DFT results

1. Sc2AgSi3 (Fmmm, no. 69): r²SCAN imaginary part of the interband dielectric function at 0.5 eV 64, imaginary part of the interband dielectric function at 0.75 eV 31, imaginary part of the interband dielectric function at 1 eV 29, imaginary part of the interband dielectric function at 1.25 eV 22, imaginary part of the interband dielectric function at 1.5 eV 23, imaginary part of the interband dielectric function at 2 eV 21